monoclinic YNi4 (C2/m, No. 12)
functional: r2SCAN + SOC
magnetocrystalline anisotropy coefficient: 0.12 MJ/m³
magnetic anisotropy energy (MAE): 0.013 meV per magnetic atom
net spin magnetization: 0.20 T

orthorhombic Mn8Co2C (Pmmm, No. 47)
functional: r2SCAN + SOC
magnetocrystalline anisotropy coefficient: 0.48 MJ/m³
magnetic anisotropy energy (MAE): 0.040 meV per magnetic atom

hexagonal Ta2MnSi3 (P63/mmc, No. 194)
functional: r2SCAN + SOC
magnetocrystalline anisotropy coefficient: -0.73 MJ/m³
magnetic anisotropy energy (MAE): -0.36 meV per magnetic atom
net spin magnetization: 0.15 T

tetragonal Ti2MnCoRh2Ga2 (P-4m2, No. 115)
functional: r2SCAN + SOC
magnetocrystalline anisotropy coefficient: -0.38 MJ/m³
magnetic anisotropy energy (MAE): -0.13 meV per magnetic atom
net spin magnetization: 0.18 T